Calculated properties

Na₂AgInF₇ (space group Imma, #74) / r²SCAN / conventional cell volume (Z = 4) 646.4 Å³ / volume per atom 14.69 Å³
NaLiHSiB3O8 (space group P21/c) / LAK / conventional cell volume (60 atoms) 588.6 Å³
Lu₃AlO₆ (space group R3̄, #148) / r²SCAN+rVV10 / conventional cell volume (hexagonal axes, 60 atoms) 741.0 Å³
LiCa₂SiN₃ (space group C2/c, #15) / r²SCAN / conventional cell volume (Z = 8) 699.4 Å³ / volume per atom 12.49 Å³
ReTi₂S₂Se₄ (space group P3m1, #156) / r²SCAN+D3(BJ) / conventional cell volume (9 atoms) 191.5 Å³
HgCd₄STe₄ (space group R3m, #160) / GGA-PBEsol / conventional cell volume (hexagonal axes) 966.7 Å³ / number of formula units Z 3 / volume per atom 32.22 Å³
zinc-blende BeS (space group F-43m) / CHGNet 0.3.0 (machine-learned potential) / conventional cell volume (8 atoms) 116.2 Å³
Sn4S3Se (space group I4/mmm) / r²SCAN / conventional cell volume 404.1 Å³ / number of formula units Z 2
TiNbN₂ (space group R3̄m, #166) / r²SCAN / conventional cell volume (hexagonal axes, 12 atoms) 121.5 Å³
PtI₂ (space group R3̄, #148) / r²SCAN+rVV10 / conventional cell volume (hexagonal axes) 1003 Å³ / number of atoms in the cell 27 / volume per atom 37.15 Å³
Zn₂InGa (space group P4/mmm, #123) / HSE / conventional cell volume 75.08 Å³ / number of formula units Z 1
Ta₃B₄ (space group Immm, #71) / SCAN+rVV10 / conventional cell volume (14 atoms) 142.5 Å³
Co₂Sn₁₃ (space group P1̄, #2) / r²SCAN / conventional cell volume 388.1 Å³ / number of atoms in the cell 15
FePtNi₁₀ (space group C2/m, #12) / HSE12 / conventional cell volume (24 atoms) 285.3 Å³
TaNb3O8 (space group Pmmm) / r²SCAN / conventional cell volume 141.4 Å³ / number of formula units Z 1
hexagonal La2O3 (space group P-3m1) / PET-MAD-S 1.6+D3(BJ) (machine-learned potential) / conventional cell volume (5 atoms) 80.50 Å³
Ag2BiSbO4 (space group C2) / GGA-PBEsol (remark: doubtful: two programs disagree under PBEsol) / conventional cell volume (Z = 2) 281.2 Å³ / volume per atom 17.58 Å³
Pb2ZrSnO6 (space group Pmm2) / MACE-MPA-0 (machine-learned potential) / conventional cell volume 147.3 Å³ / number of atoms in the cell 10 / volume per atom 14.73 Å³
TaPd₂Al (space group P4/mmm, #123) / PET-OMAD-S (machine-learned potential) / conventional cell volume 59.47 Å³ / number of formula units Z 1
Hf₂Nb₃Te₄ (space group Cm, #8) / GGA-PBEsol / conventional cell volume (Z = 2) 398.1 Å³
TaRuCu₄ (space group F4̄3m, #216) / SCAN+rVV10 / conventional cell volume (24 atoms) 294.0 Å³
Ag₄B₄TeSSe₆ (space group P1, #1) / BEEF-vdW / conventional cell volume (16 atoms) 318.8 Å³
C₆H₁₆MgO₈ (space group P2₁/c, #14) / r²SCAN+rVV10 / conventional cell volume 518.9 Å³ / number of formula units Z 2 / volume per atom 8.370 Å³
CaZnAl₂ (space group R3̄m, #166) / AM05 / conventional cell volume (hexagonal axes, Z = 3) 257.8 Å³
TiSi (space group Cmmm, #65) / r²SCAN / conventional cell volume 57.49 Å³ / number of atoms in the cell 4
monoclinic Cd₃TeO₆ / PET-MAD-S 1.6 (machine-learned potential) / conventional cell volume 251.0 Å³ / number of formula units Z 2
CaGaSiH (space group P3m1) / PET-MAD-S 1.6 (machine-learned potential) / conventional cell volume 68.06 Å³ / number of atoms in the cell 4 / volume per atom 17.01 Å³
BaSrCoNiO₅ (space group Pmmm, #47) / SevenNet-l3i5 (machine-learned potential) / conventional cell volume (Z = 1) 120.5 Å³
Cd₃Se₂S (space group Pm, #6) / PET-OMAD-S (machine-learned potential) / conventional cell volume (Z = 2) 323.6 Å³
MnPbAl₂ (space group I4/mmm, #139) / PET-OMat-S (machine-learned potential) / conventional cell volume (Z = 2) 150.6 Å³ / volume per atom 18.82 Å³
ordered SnP₀.₅As₀.₅ (space group R3m, #160) / r²SCAN / conventional cell volume (hexagonal axes) 397.0 Å³ / number of atoms in the cell 12
Rb2AgCrF6 (space group Fm-3m) / r²SCAN+U / conventional cell volume (40 atoms) 639.2 Å³ / volume per atom 15.98 Å³